1. IrBiSb [P2$_1$/c, no. 14], Mössbauer hyperfine parameters of 121Sb: r²SCAN Sb isomer shift relative to InSb 0.13 mm/s, Sb Mössbauer quadrupole coupling constant e²qQ 8.21 mm/s, antimony electric field gradient (V$_{zz}$) -18.7 ×10²¹ V/m², Sb-site field-gradient asymmetry parameter 0.31
2. Y$_5$AuSb$_2$ [Pnma, no. 62], Mössbauer hyperfine parameters of 121Sb: r2SCAN+rVV10 Sb isomer shift relative to InSb 1.76 mm/s, Sb Mössbauer quadrupole coupling constant e²qQ 2.11 mm/s, antimony electric field gradient (V$_{zz}$) -4.82 ×10²¹ V/m², Sb-site field-gradient asymmetry parameter 0.89
3. Au$_2$InSb [P$\bar{6}$m2, no. 187], Mössbauer hyperfine parameters of 121Sb: r²SCAN Sb isomer shift relative to InSb -1.85 mm/s, Sb Mössbauer quadrupole coupling constant e²qQ 1.61 mm/s, antimony electric field gradient (V$_{zz}$) -3.66 ×10²¹ V/m², Sb-site field-gradient asymmetry parameter 0.00
4. filled skutterudite SrOs$_4$Sb$_{12}$, Mössbauer hyperfine parameters of 121Sb: r²SCAN Sb isomer shift relative to InSb 0.00 mm/s, Sb Mössbauer quadrupole coupling constant e²qQ 8.75 mm/s, antimony electric field gradient (V$_{zz}$) -20.0 ×10²¹ V/m², Sb-site field-gradient asymmetry parameter 0.43
5. YGeSbO$_5$ [Pbca, no. 61], Mössbauer hyperfine parameters of 121Sb: r²SCAN Sb isomer shift relative to InSb -5.48 mm/s, Sb Mössbauer quadrupole coupling constant e²qQ 14.92 mm/s, antimony electric field gradient (V$_{zz}$) -34.0 ×10²¹ V/m², Sb-site field-gradient asymmetry parameter 0.04
6. Li$_4$FeSbPo$_2$O$_{12}$ [P1, no. 1], Mössbauer hyperfine parameters of 121Sb: r²SCAN Sb isomer shift relative to InSb 8.11 mm/s, Sb Mössbauer quadrupole coupling constant e²qQ 1.59 mm/s, antimony electric field gradient (V$_{zz}$) -3.63 ×10²¹ V/m², Sb-site field-gradient asymmetry parameter 0.05
7. Ta$_2$NbSb [P4$_2$/mmc, no. 131], Mössbauer hyperfine parameters of 121Sb: r²SCAN Sb isomer shift relative to InSb 3.64 mm/s, Sb Mössbauer quadrupole coupling constant e²qQ -0.74 mm/s, antimony electric field gradient (V$_{zz}$) 1.69 ×10²¹ V/m², Sb-site field-gradient asymmetry parameter 0.59
8. K3AcSb2Se6 [C2/m], 121Sb Mössbauer spectrum: r2SCAN+rVV10 Sb isomer shift relative to InSb -8.40 mm/s, Sb Mössbauer quadrupole coupling constant e²qQ 0.49 mm/s, antimony electric field gradient (V$_{zz}$) -1.12 ×10²¹ V/m², Sb-site field-gradient asymmetry parameter 0.05
9. Rb$_3$InSb$_2$ [Ibam, no. 72], Mössbauer hyperfine parameters of 121Sb: r2SCAN+rVV10 Sb isomer shift relative to InSb 0.42 mm/s, Sb Mössbauer quadrupole coupling constant e²qQ 11.21 mm/s, antimony electric field gradient (V$_{zz}$) -25.6 ×10²¹ V/m², Sb-site field-gradient asymmetry parameter 0.19
10. Pt$_9$CuSb$_2$ [P4/mmm, no. 123], Mössbauer hyperfine parameters of 121Sb: r²SCAN Sb isomer shift relative to InSb 0.39 mm/s, Sb Mössbauer quadrupole coupling constant e²qQ -0.30 mm/s, antimony electric field gradient (V$_{zz}$) 0.68 ×10²¹ V/m², Sb-site field-gradient asymmetry parameter 0.00
11. Pd$_2$GaSb [P2$_1$/c, no. 14], Mössbauer hyperfine parameters of 121Sb: r²SCAN Sb isomer shift relative to InSb -0.65 mm/s, Sb Mössbauer quadrupole coupling constant e²qQ 4.21 mm/s, antimony electric field gradient (V$_{zz}$) -9.59 ×10²¹ V/m², Sb-site field-gradient asymmetry parameter 0.50
12. Au$_8$InSb$_2$ [P$\bar{1}$, no. 2], Mössbauer hyperfine parameters of 121Sb: r²SCAN Sb isomer shift relative to InSb -2.37 mm/s, Sb Mössbauer quadrupole coupling constant e²qQ 2.96 mm/s, antimony electric field gradient (V$_{zz}$) -6.76 ×10²¹ V/m², Sb-site field-gradient asymmetry parameter 0.29
13. Ba6Sb2AsTe [P21/c], 121Sb Mössbauer spectrum: r2SCAN+rVV10 Sb isomer shift relative to InSb 0.88 mm/s, Sb Mössbauer quadrupole coupling constant e²qQ -2.91 mm/s, antimony electric field gradient (V$_{zz}$) 6.63 ×10²¹ V/m², Sb-site field-gradient asymmetry parameter 0.94
14. Sr$_3$Ga$_2$SbO$_9$ [P$\bar{3}$m1, no. 164], Mössbauer hyperfine parameters of 121Sb: r²SCAN Sb isomer shift relative to InSb 8.92 mm/s, Sb Mössbauer quadrupole coupling constant e²qQ 0.13 mm/s, antimony electric field gradient (V$_{zz}$) -0.30 ×10²¹ V/m², Sb-site field-gradient asymmetry parameter 0.00
15. MnSbS$_2$Br [C2/m, no. 12], Mössbauer hyperfine parameters of 121Sb: r2SCAN+rVV10 Sb isomer shift relative to InSb -6.45 mm/s, Sb Mössbauer quadrupole coupling constant e²qQ 9.02 mm/s, antimony electric field gradient (V$_{zz}$) -20.6 ×10²¹ V/m², Sb-site field-gradient asymmetry parameter 0.12
16. Ti6FeSb2 [P-62m], 121Sb Mössbauer spectrum: r²SCAN Sb isomer shift relative to InSb 2.05 mm/s, Sb Mössbauer quadrupole coupling constant e²qQ -2.78 mm/s, antimony electric field gradient (V$_{zz}$) 6.34 ×10²¹ V/m², Sb-site field-gradient asymmetry parameter 0.00